Computed values

Compound & Symmetry & Functional & Result \\
\hline
La2O2(SO4) & C2/c & r²SCAN0 & volume of the conventional unit cell (Z = 4) 489.6 Å³ \\
Hf3Si3N8 & Pm & PET-OMat-S (machine-learned potential) & volume of the conventional unit cell 190.3 Å³; number of formula units Z 1 \\
YAu4Sn & P6/mmm & r2SCAN meta-GGA & volume of the conventional unit cell 124.4 Å³; number of atoms in the cell 6 \\
TiV2Au & F-43m & SevenNet-0 (machine-learned potential) & volume of the conventional unit cell 247.3 Å³; number of atoms in the cell 16; volume per atom 15.46 Å³ \\
Pb4SeS2Te & C2/m & r2SCAN meta-GGA & volume of the conventional unit cell 468.0 Å³; number of atoms in the cell 16 \\
Ruddlesden–Popper Sr3Ti2O7 & I4/mmm & r2SCAN meta-GGA & volume of the conventional unit cell 309.6 Å³; number of formula units Z 2; volume per atom 12.90 Å³ \\
Ba2InO4 & I4/mmm & DFT-LDA & volume of the conventional unit cell (Z = 2) 224.9 Å³; volume per atom 16.06 Å³ \\
Rh3Pb2S2 & R-3m & DFT (PBEsol) & volume of the conventional unit cell (hexagonal axes) 389.9 Å³; number of formula units Z 3; volume per atom 18.57 Å³ \\
Ba4PI4Br & C2/m & r2SCAN meta-GGA & volume of the conventional unit cell 930.6 Å³; number of atoms in the cell 20 \\
PSBr3 & Pnma & r²SCAN+D4 & volume of the conventional unit cell 675.4 Å³; number of formula units Z 4; volume per atom 33.77 Å³ \\
Ba3Sr2CaF6 & C2/m & HSE06 hybrid DFT & volume of the conventional unit cell 670.0 Å³; number of formula units Z 2; volume per atom 27.92 Å³ \\
Ti3S2 & R32 & DFT (PBE) & volume of the conventional unit cell (hexagonal axes, 15 atoms) 248.4 Å³ \\
NbFeGe2 & P4/nmm & r2SCAN meta-GGA & volume of the conventional unit cell 122.4 Å³; number of formula units Z 2 \\
TaTiB2 & R-3m & SevenNet-l3i5 (machine-learned potential) & volume of the conventional unit cell (hexagonal axes, 12 atoms) 142.7 Å³ \\
ZnNiB & Pmn21 & DFT (PBEsol) & volume of the conventional unit cell 62.92 Å³; number of formula units Z 2; volume per atom 10.49 Å³ \\
Ca2V2O7 & P-1 & PET-OMat-S (machine-learned potential) & volume of the conventional unit cell (22 atoms) 304.3 Å³ \\
KAg2VO4 & I-42m & HSE06 hybrid DFT & volume of the conventional unit cell (16 atoms) 253.5 Å³ \\
Ni2AuAl & P4/mmm & DFT (PBEsol) & volume of the conventional unit cell (Z = 1) 50.62 Å³; volume per atom 12.65 Å³ \\
Na2Ta4O11 & R-3c & HSE06 hybrid DFT & volume of the conventional unit cell (hexagonal axes) 1222 Å³; number of atoms in the cell 102 \\
Ba2Bi2O5 & P21/c & r²SCAN+rVV10 & volume of the conventional unit cell 329.4 Å³; number of atoms in the cell 18 \\
Zn3In2S6 & P3m1 & LAK & volume of the conventional unit cell (Z = 1) 246.6 Å³; volume per atom 22.42 Å³ \\
TiSiC2 & P63mc & r2SCAN meta-GGA & volume of the conventional unit cell 93.56 Å³; number of formula units Z 2; volume per atom 11.69 Å³ \\
Sn2Sb2Te5 & P-3m1 & rVV10 & volume of the conventional unit cell (9 atoms) 306.1 Å³ \\
NiIr2Cu3 & Pmmm & HSE06 hybrid DFT & volume of the conventional unit cell 74.92 Å³; number of atoms in the cell 6; volume per atom 12.49 Å³ \\